First-principles data

Task: estimate the LC-ωPBE result for VCu2RbS4 (Ama2).
Answer: volume of the conventional unit cell 735.5 Å³ and number of atoms in the cell 32

Q: What does r²SCAN give for VMg5O6 (C2/m)?
A: The volume of the conventional unit cell is 226.6 Å³, the number of formula units Z is 2 and the volume per atom is 9.440 Å³.

Q: What does LDA give for GeSi2O6 (C222)?
A: The unit cell volume (Z = 2) is 255.8 Å³.

Q: What does LDA give for AgCsBr2 (R-3m)?
A: The volume of the conventional unit cell (hexagonal axes) is 355.9 Å³ and the number of formula units Z is 3.

Q: What does HSE06 give for Tl2CdGeSe4 (I-42m)?
A: The unit-cell volume (16 atoms) is 452.4 Å³ and the volume per atom is 28.27 Å³.

Q: What does HSE06+D3 give for CH4N2O (Pnma)?
A: The unit cell volume (32 atoms) is 261.8 Å³.

Task: estimate the r²SCAN result for RbGeF2Cl (P21/m).
Answer: unit cell volume (Z = 2) 240.1 Å³

Q: What does r2SCAN+rVV10 give for Cu3ZnS8 (R-3)?
A: The volume of the conventional unit cell (hexagonal axes) is 585.4 Å³ and the number of atoms in the cell is 36.

Task: estimate the PET-OMAD-S+D3(BJ) (machine-learned potential) result for Sb4SSe3Te2 (R3m).
Answer: cell volume (hexagonal axes, 30 atoms) 777.9 Å³

Task: estimate the revTPSS result for Ti4Ru7As6 (Im-3m).
Answer: unit cell volume (Z = 2) 498.8 Å³

Q: What does HISS give for Ru5V (Cmmm)?
A: The cell volume V is 157.4 Å³ and the number of formula units Z is 2.

Q: What does r2SCAN+rVV10 give for Sc2S5 (C2)?
A: The volume of the unit cell is 273.7 Å³ and the number of atoms in the cell is 14.

Task: estimate the r²SCAN result for WSnO5 (Pmc21).
Answer: unit cell volume 184.4 Å³, number of atoms in the cell 14 and volume per atom 13.17 Å³

Q: What does r²SCAN give for Al2InSb3 (Imm2)?
A: The unit cell volume is 375.3 Å³, the number of atoms in the cell is 12 and the volume per atom is 31.27 Å³.

Q: What does r²SCAN give for CuZnHgBSe4 (C2)?
A: The unit cell volume is 335.5 Å³ and the number of formula units Z is 2.

Q: What does r2SCAN+rVV10 give for Ba3Pu2O7 (Cmc21)?
A: The unit cell volume (48 atoms) is 850.6 Å³ and the volume per atom is 17.72 Å³.